r2SCAN meta-GGA run on Rb₂NaAsF₆ (Fm3̄m) finished: average electron effective mass = 1.40 m_e
r²SCAN+rVV10 with HSE06 band edges run on Pnma TiSi(001) on F-43m ZnSe(110) (remark: this method failed a lab check: a barrier's change between two metals on one substrate) finished: n-type Schottky barrier = 0.81 eV, p-type Schottky barrier = 1.53 eV